Cu₃NbTe₃Se (No. 160); r2SCAN+rVV10 and r2SCAN; maximum longitudinal piezoelectric stress coefficient: 0.18 C/m2; maximum longitudinal piezoelectric strain coefficient: 3.3 pC/N; largest shear piezoelectric strain coefficient: 4.6 pC/N; hydrostatic charge coefficient d_h (absolute value): 1.6 pC/N; longitudinal g_max: 41.8 mV m/N; largest squared electromechanical coupling coefficient for thickness vibration: 0.6 %
Ga₂₄TiGe₅O₄₈ (No. 10); r2SCANh; theoretical E_gap with SO coupling: 4.05 eV; crystal density: 5.62 g cm⁻³; energy above the convex hull of competing phases: 4 meV per atom
V₂CoSi (No. 40); r²SCAN; average volume of vanadium atoms by Bader partitioning: 10.1 Å3; average volume of cobalt atoms by Bader partitioning: 12.5 Å3; average volume of silicon atoms by Bader partitioning: 15.0 Å3
In6Al2P5As3 (P1); rMS-RPBEl; theoretical max. energy gap near E_F: 0.968 eV; theoretical electronic gap between occupied and empty levels: 0.968 eV
Cd₆S₅Te (No. 146), at 3 GPa; LDA; theoretical smallest direct gap: 0.960 eV
HfIr₂Si₂ (No. 139); HSE06; enthalpy of formation: -1.02 eV atom⁻¹
IrPTe (001) (No. 198), thickness t = 12.0 Å; HSE06; specific surface energy: 1.29 J/m^2
Ni₉Sn₂Te (No. 123); r²SCAN; 3d-projected electron count per Ni site in the occupied bands: 8.9; nickel 3d band centre (filled states only, Fermi level at zero): -1.93 eV; 5s-projected electron count per Sn site in the occupied bands: 1.5; tin 5s band centre (filled states only, Fermi level at zero): -8.76 eV; 5p-projected electron count per Sn site in the occupied bands: 3.0; tin 5p band centre (filled states only, Fermi level at zero): -4.69 eV
BaCo₂Ga₃Al₆ (No. 191); r²SCAN; bulk modulus B: 90 GPa
CaAuZn2 (Cmcm); r²SCAN; DOS(E_F): 0.47 per eV per atom
Sr₂Au₆Si₃ (No. 189); r²SCAN; 5d-projected electron count per Au site in the occupied bands: 9.7; gold 5d band centre (filled states only, Fermi level at zero): -5.01 eV; 3p-projected electron count per Si site in the occupied bands: 3.3; silicon 3p band centre (filled states only, Fermi level at zero): -3.52 eV
Ti₃Pt₃Ge₂Si (100) (No. 44), thickness t = 8.3 Å; WC (remark: doubtful: the gap is so narrow that the bands may be crossed or inverted); theoretical smallest direct gap: 0.128 eV